Sc4Pd3Cu (#123) / DFT-r2SCAN / wavelength (dip in reflectance) 440 nm / reflectance (dip in reflectance) 22 %
Ba2HfIrO6 (P63/mmc) / DFT-r2SCAN (remark: the magnetic order is undecided) / largest atomic moment 0.36 μB / magnetisation 0.00 T / size of the spin polarisation at Fermi level 0.00 % / lead of parallel spins over the best other order -1 meV per magnetic atom
PbZrO3 (#38), [001] axis strained uniaxially by -1.5% / DFT-HSE06 / longest distance from Zr to its first shell of neighbours 2.194 Å / mean transverse strain 0.366 %
ordered In0.8Ga0.2P0.2As0.8 (#44) / DFT-PBEsol / lowest optical phonon at the zone centre (negative if imaginary) 42.30 cm⁻¹